At the r²SCAN+rVV10 level, C12H16ClN5O2S (space group #2) shows an absolute value of eQV_zz/h at the chlorine nucleus of 10.8 MHz and a frequency of the uppermost Cl NQR line of 5.40 MHz.